Bi2AsS2 [C2/m], (20-1) surface
functional: band alignment in G0W0 (on r2SCAN's bands)
surface ionization energy (G0W0): 4.67 eV
surface EA (G0W0): 3.99 eV
Ev(CdTe) − Ev (G0W0, lowest-energy facet): -1.62 eV
minimum carrier injection barrier from CdTe in G0W0: -1.62 eV
conduction-band discontinuity ΔEC with respect to CdTe (one-shot GW, lowest-energy surface): 0.50 eV

Ca₂Ga₂O₅(010) slab [Ima2]
functional: band alignment in G0W0 (on r2SCAN's bands)
remark: about 1.1 eV less on a face of like energy
surface ionization energy (G0W0): 7.96 eV
E_vac − E_CBM (G0W0, most stable face): 3.12 eV

HgF₂·H₂O(010) slab [P1̄]
functional: band alignment in G0W0 (on r2SCAN's bands)
surface ionization energy (G0W0): 9.83 eV
surface EA (G0W0): 5.09 eV